Computed values

| formula | space group | case | functional | remark | result |
|---|---|---|---|---|---|
| orthorhombic stannous sulfide | Pnma, orthorhombic | - | HSE06 with spin–orbit coupling | - | undoped a-axis Seebeck coefficient at 600 K -52 uV/K; undoped a-axis Seebeck coefficient at 900 K -36 uV/K; undoped b-axis Seebeck coefficient at 600 K 216 uV/K; undoped b-axis Seebeck coefficient at 900 K 158 uV/K; intrinsic c-axis thermopower at 600 K -544 uV/K; intrinsic c-axis thermopower at 900 K -428 uV/K |
| GaTe0.636S0.364 | P63/mmc, hexagonal | random solid solution | HSE06 hybrid DFT | - | calculated E_gap with SO coupling 1.46 eV; calculated min. direct gap 1.70 eV; calculated Eg bowing factor -0.43 eV |
| P6/mmm LaGa2(10-12) on I-42d ZnSnSb2(100), fit 2 | - | - | r2SCAN+rVV10 with HSE06 band edges | this method failed a lab check: a barrier's change between two metals on one substrate | n-type Schottky barrier 0.459 eV; p-type Schottky barrier -0.0969 eV |
| monoclinic NiGa2CrO6 | C2/c, monoclinic | 300 K | r2SCAN+U | - | phonon frequency below which 50% of the heat is carried for a grain size of 100 nm 97 cm-1; phonon frequency below which 90% of the heat is carried for a grain size of 100 nm 231 cm-1 |
| cubic YIr2 (110)/cubic PbSe (110) junction | - | - | r2SCAN+rVV10 | - | shortest nearest-neighbor distance across the interface 2.47 Å |
| rhombohedral TlTbS2 | R-3m, rhombohedral | - | r2SCAN with spin–orbit coupling | - | intrinsic electrical conductivity in the a direction divided by the relaxation time at 900 K 0.00016 ×10¹⁸ per Ω m s; σcc/τ at zero doping and T = 900 K 0.00033 ×10¹⁸ per Ω m s |
| TaWRu4Ir2 | C2/m | - | DFT-LDA | - | calculated band gap Eg 0.0 eV |
| cubic boron monoarsenide | F-43m, cubic | (110) face | r2SCAN+rVV10 | - | surface energy 1.8 J/m² |